Computed values

Task: estimate the r²SCAN result for BaCa2Zn2Si2 (R-3m).
Answer: Im ε_inter at ħω = 3 eV 12 and Im ε_inter at ħω = 5 eV 5.5